[r2SCAN+D3(BJ)-ATM] Sr3CaH8 (space group I4/mmm): cell volume V = 375.0 Å³, number of formula units Z = 2, volume per atom = 15.62 Å³
[PBEsol] fcc copper: unit cell volume (4 atoms) = 45.39 Å³
[PBE] HfO5Te (space group Pnma): unit cell volume (28 atoms) = 539.2 Å³
[r2SCAN] MnO2Pt (space group C2/m): conventional cell volume (Z = 2) = 91.92 Å³, volume per atom = 11.49 Å³
[HSE06] Co2CuNbTa2 (space group I4/mmm) (remark: doubtful: the cells may differ in a second way, such as a distortion that only some of them made, so their differences needn't come from the stated change): unit cell volume (24 atoms) = 341.6 Å³
[r2SCAN] Mo3Nb3PtTa (space group Pmmm): cell volume V = 133.4 Å³, number of atoms in the cell = 8, volume per atom = 16.67 Å³
[r2SCAN+D3(BJ)-ATM] Li2HfCl6 (space group R-3): conventional cell volume (hexagonal axes, Z = 3) = 606.2 Å³
[PBEsol] Ag5Sn (space group Cmmm): cell volume V = 211.4 Å³, number of formula units Z = 2, volume per atom = 17.62 Å³